DFT results

formula  space group  theory  spectral position of the lowest-energy bright exciton [eV]
barium nickelate  P6₃mc  HSE06+BSE  2.771